First-principles data

## Br2Rb5Te2 [#64]
r²SCAN+rVV10 results
avg. Bader vol. (Rb): 30.3 Å^3
avg. Bader vol. (Te): 56.8 Å^3
avg. Bader vol. (Br): 50.1 Å^3

## La2Pt3AgGa4 [P-4m2]
r²SCAN results
4d orbital population per Ag atom (occupied states): 9.7
E_F-referenced center of mass of the occupied Ag 4d partial DOS: -5.36 eV
4s orbital population per Ga atom (occupied states): 1.2
E_F-referenced center of mass of the occupied Ga 4s partial DOS: -6.63 eV
4p orbital population per Ga atom (occupied states): 2.2
E_F-referenced center of mass of the occupied Ga 4p partial DOS: -2.98 eV

## Dy2Sn2O7 [Fd-3m]
r²SCAN results
Dy phonon band center: 121 cm⁻¹
Sn phonon band center: 224 cm⁻¹
O phonon band center: 441 cm⁻¹

## theta-Al2Cu [#140], vanadium substitutional on copper, V doping level: 6.25%
LDA results
DOS near E_F (about ±0.4 eV): 0.383 states/eV per atom

## Ga2GeTe [#122]
PBEsol results
lowest zone-centre optic mode frequency (negative when imaginary): 53.68 cm⁻¹

## Se4Zr3 [#65]
r²SCAN results
spectral width of the hyperbolic regime: 0.00 eV
mean ε2 over 800–2500 nm (interband only, no Drude term): 22

## GaTaO4 [Cmmm]
rSCAN results
mean atomic volume: 11 Å³/atom

## CuFSSr [#129]
r²SCAN results
rigidity modulus: 37.0 GPa
elastic modulus (E): 95.3 GPa
ν: 0.29
mass density: 5.01 g cm⁻³
K: 74.1 GPa
universal anisotropy index (5G_V/G_R + K_V/K_R − 6): 0.41

## Br8InMnPb2 [#10]
r²SCAN+U+rVV10 results
E_form: -1.0 eV atom⁻¹

## CsHfLiS3 [#63]
r²SCAN results
electron effective mass along [001]: 0.32 m₀
m_e*[100]: 0.49 m₀

## As4HfNi3PdZr2 [#6]
r²SCAN + spin-orbit coupling results
remark: The undoped crystal's own electrons and holes change the coefficient by 10 μV/K or more up to 10²¹ per cm³ at 300 K, up to 10²¹ at 600 K and up to 10²¹ at 900 K, and the second set's often at heavier doping and lower temperature too. Those values, of which some even have their sign reversed, hang on the overlap, and on giving electrons and holes the same relaxation time. r2SCAN can close a real gap. HSE06 gives these bands no gap
intrinsic electrical conductivity in the most conductive direction divided by the relaxation time at 300 K: 29 ×10¹⁸ per Ω m s
intrinsic electrical conductivity in the most conductive direction divided by the relaxation time at 600 K: 32 ×10¹⁸ per Ω m s
intrinsic electrical conductivity in the most conductive direction divided by the relaxation time at 900 K: 36 ×10¹⁸ per Ω m s
electrical conductivity divided by relaxation time (undoped, second-best conducting axis, 300 K): 25 ×10¹⁸ per Ω m s
electrical conductivity divided by relaxation time (undoped, second-best conducting axis, 600 K): 27 ×10¹⁸ per Ω m s
electrical conductivity divided by relaxation time (undoped, second-best conducting axis, 900 K): 29 ×10¹⁸ per Ω m s

## CrPS4 [C2/m], sheet, 2 layers
HSE06 results
surface IP: 6.6 eV

## Au3Bi5Sb [#157]
r²SCAN+rVV10 results
stiffness matrix element C11: 80.3 GPa
stiffness matrix element C12: 40.3 GPa
stiffness matrix element C13: 48.4 GPa
stiffness matrix element C33: 68.5 GPa
stiffness matrix element C44: 19.0 GPa
stiffness matrix element C15: -11.5 GPa

## lanthanum borogermanate stillwellite [#144]
r²SCAN results
stiffness matrix element C11: 217 GPa
stiffness matrix element C12: 90.9 GPa
stiffness matrix element C13: 103 GPa
stiffness matrix element C33: 268 GPa
stiffness matrix element C44: 64.1 GPa
stiffness matrix element C14: -5.7 GPa

## AuIr2Te3Y6 [#12]
r²SCAN+rVV10 results
E_form: -1.2 eV atom⁻¹

## MoS2Se4W2 [#156]
r²SCAN+rVV10 results
avg. Bader vol. (W): 14.0 Å^3
avg. Bader vol. (Mo): 12.8 Å^3
avg. Bader vol. (Se): 24.1 Å^3
avg. Bader vol. (S): 23.1 Å^3